Calculated properties

With r²SCAN, we obtain for YMg2Co2 (Cmcm) a density of 4.39 g/cm³, a cohesive energy of 3.48 eV/atom and a states at Fermi level of 0.66 per eV per atom.